Compound & Space group & Method & Result \\
\hline
BaCu$_2$Se$_2$ & No. 139 & PBEsol & cell volume 206.1 Å³; number of atoms in the cell 10; volume per atom 20.61 Å³ \\
Pb$_5$MgSe$_3$Te$_3$ & No. 156 & MACE-MPA-0 (machine-learned potential) & cell volume (12 atoms) 374.7 Å³; volume per atom 31.23 Å³ \\